Calculated properties

Compound	Symmetry	Theory	Estimated energy of the trivalent cerium 5d state below the bottom of the conduction band [eV]
Gd1 N4 Na1 Si2	Pca2$_1$, #29	r2SCAN+U, at the ground state's structure	0.66
Al1 La1 Mg1 N4 Si1	P3$_1$, #144	r2SCAN+U, at the ground state's structure	0.26